| crystal | space group | theory | result |
|---|---|---|---|
| ordered Ge$_{0.5}$Si$_{0.5}$O$_{2}$ | #69 | rigid-ion Morse (force field) | conventional cell volume (48 atoms) 940.0 Å³; volume per atom 19.58 Å³ |
| Sc$_{3}$Fe$_{8}$Al | #160 | r2SCAN | conventional cell volume (hexagonal axes) 510.5 Å³; number of atoms in the cell 36 |
| Fr$_{2}$TlYF$_{6}$ | #225 | r2SCAN | conventional cell volume 912.0 Å³; number of formula units Z 4; volume per atom 22.80 Å³ |
| ZnSn$_{2}$ | #225 | r²SCAN+rVV10 | conventional cell volume 294.1 Å³; number of formula units Z 4; volume per atom 24.51 Å³ |
| ZrNbN$_{2}$ | #156 | LDA | conventional cell volume 54.68 Å³; number of atoms in the cell 4 |
| YLa$_{2}$Al$_{2}$ | #65 | mBEEF | conventional cell volume 307.0 Å³; number of formula units Z 2 |
| B$_{4}$N$_{3}$P | #8 | PBE | conventional cell volume 119.0 Å³; number of atoms in the cell 16; volume per atom 7.439 Å³ |
| Li$_{3}$Te$_{4}$TaO$_{12}$ | #1 | PBE | conventional cell volume (Z = 1) 293.3 Å³ |
| zirconia | #60 | PBE | conventional cell volume 152.8 Å³; number of formula units Z 4 |
| ordered Sn$_{0.5}$Ge$_{0.5}$C$_{3}$ | #111 | LDA | conventional cell volume (8 atoms) 74.19 Å³ |
| Ti$_{2}$Pt$_{6}$B | #225 | TM | conventional cell volume (Z = 4) 522.2 Å³ |
| TiWRuCu | #99 | r2SCAN | conventional cell volume (Z = 1) 57.27 Å³; volume per atom 14.32 Å³ |
| vanadium | #223 | SevenNet-l3i5 (machine-learned potential) | conventional cell volume (8 atoms) 108.3 Å³ |
| CdCrB$_{3}$O$_{7}$ | #67 | PBE+U | conventional cell volume (Z = 4) 433.0 Å³ |
| Pb5SSe2Te2 | Imm2 | PBEsol | conventional cell volume 597.6 Å³; number of atoms in the cell 20; volume per atom 29.88 Å³ |
| K2UO4 | I4/mmm | r2SCAN | conventional cell volume (Z = 2) 248.6 Å³; volume per atom 17.76 Å³ |